DFT results

formula & symmetry & method & perceptual lightness L* & CIELAB red-green coordinate a* & CIELAB b* & chroma C* \\
\hline
MgCu8 & I4/mmm & DFT (r2SCAN) & 86 & 5 & 11 & 12 \\
Pd5Au6 & Cmmm & DFT (r2SCAN) & 80 & 1 & 5 & 5 \\
Ca2MgIr3Ge4 & P-4m2 & DFT (r2SCAN) & 77 & 5 & 6 & 8 \\
Hf2Nb3P2 & C2/m & DFT (r2SCAN) & 77 & 2 & 0.00 & 2 \\
Y3ScRh4 & P4/mmm & DFT (r2SCAN) & 72 & 5 & 16 & 16 \\
GdTe & Fm-3m & r²SCAN+rVV10 & 61 & 19 & 32 & 37 \\
LaYPdCu & F-43m & DFT (r2SCAN) & 73 & -5 & 10 & 11 \\
Sc2MgNb & P4/mmm & DFT (r2SCAN) & 80 & 4 & 2 & 5 \\
MoPt2Ge2Si & Pmc21 & DFT (r2SCAN) & 74 & 0.00 & 1 & 1 \\
Ni2Ta9Se6 & P-62m & DFT (r2SCAN) & 72 & -2 & 2 & 3 \\
Mn3GaN & Pm-3m & DFT (r2SCAN) & 72 & 2 & 0.00 & 2 \\
SrCdInGa2 & I-4m2 & DFT (r2SCAN) & 82 & -4 & 2 & 4 \\
La4AuBr5 & C2/m & r²SCAN+rVV10 & 48 & 16 & 1 & 16 \\
SrFeAl9 & P6_3/mmc & DFT (r2SCAN) & 83 & 2 & -3 & 3 \\
PtCu & P-6m2 & DFT (r2SCAN) & 82 & 2 & 2 & 3 \\
La2Ir & P42/mnm & DFT (r2SCAN) & 72 & 17 & 9 & 19 \\
FeCo4 & I4/m & DFT (r2SCAN) & 75 & 1 & -5 & 5 \\
La2Cu3Zn4Ga & P-4m2 & DFT (r2SCAN) & 83 & 4 & 3 & 5 \\
LaPd2Au3 & P6/mmm & DFT (r2SCAN) & 81 & 0.00 & 0.00 & 1 \\
LaRu3Si2 & P6/mmm & DFT (r2SCAN) & 74 & 3 & -1 & 4 \\
WFe5 & F-43m & DFT (r2SCAN) & 81 & 1 & 5 & 5 \\
NiRhAuSn & F-43m & DFT (r2SCAN) & 75 & 1 & 3 & 3 \\
Li4Ba3Sb4 & Immm & r²SCAN+rVV10 & 66 & -2 & -7 & 7 \\
Sr2Ag4Sn3Bi & P-4m2 & DFT (r2SCAN) & 69 & 17 & -8 & 19 \\